{"formula": "Ga3InMg2", "sg": "C2/c", "xc": "r2SCAN", "conventional cell volume [Å³]": 475.9, "number of atoms in the cell": 24}
{"formula": "SrCu2Ge2", "sg": "P4/nmm", "xc": "r2SCAN", "volume of the conventional unit cell (Z = 2) [Å³]": 184.1, "volume per atom [Å³]": 18.41}
{"formula": "AgAuF6", "sg": "P312", "xc": "PBEsol", "unit cell volume [Å³]": 115.7, "number of atoms in the cell": 8}
{"formula": "In4ZrMg2", "sg": "I4/mmm", "xc": "r2SCAN+rVV10", "volume of the conventional unit cell [Å³]": 332.9, "number of atoms in the cell": 14}
{"formula": "OsRb2O4", "sg": "P6_3/mcm", "xc": "r2SCAN", "unit cell volume [Å³]": 250.0, "number of formula units Z": 2, "volume per atom [Å³]": 17.86}
{"formula": "Mo3AlC2", "sg": "P63/mmc", "xc": "LDA", "volume of the unit cell [Å³]": 144.3, "number of atoms in the cell": 12}
{"formula": "Ag2RuSc8", "sg": "C2/m", "xc": "r2SCAN", "volume of the conventional unit cell [Å³]": 472.1, "number of atoms in the cell": 22, "volume per atom [Å³]": 21.46}
{"formula": "InAuSe2", "sg": "I4/mcm", "xc": "LDA", "unit cell volume [Å³]": 338.7, "number of formula units Z": 4}